[optB88-vdW] MgCd3In2Bi2 (Fmmm) (remark: doubtful: it includes the strain energy of another functional's geometry): mixing energy relative to Mg2InBi and Cd2InBi in the P4/mmm structure = -12.23 meV/atom